{"compound": "Ag1 Ga6 Pd2", "space_group": "C2/m, no. 12", "method": "r2SCAN", "reflectance at 450 nm [%]": 67, "reflectance at 550 nm [%]": 64, "reflectance at 633 nm [%]": 62, "reflectance at 650 nm [%]": 62}
{"compound": "Mn3 Sn1", "space_group": "Pm3̄n, no. 223", "method": "r2SCAN", "reflectance at 450 nm [%]": 47, "reflectance at 550 nm [%]": 53, "reflectance at 633 nm [%]": 57, "reflectance at 650 nm [%]": 58}
{"compound": "Ca3 Mg2 Ni7", "space_group": "R3̄m, no. 166", "method": "r2SCAN", "reflectance at 450 nm [%]": 47, "reflectance at 550 nm [%]": 57, "reflectance at 633 nm [%]": 60, "reflectance at 650 nm [%]": 60}
{"compound": "Al4 Pd3 Y2 Zn1", "space_group": "P4̄m2, no. 115", "method": "r2SCAN", "reflectance at 450 nm [%]": 40, "reflectance at 550 nm [%]": 62, "reflectance at 633 nm [%]": 71, "reflectance at 650 nm [%]": 72}